formula; space group; method; volume of the unit cell [Å³]; number of atoms in the cell; volume per atom [Å³]
Zn3SrSi; No. 107; PET-MAD-S 1.6 (machine-learned potential); 191.3; 10; 19.13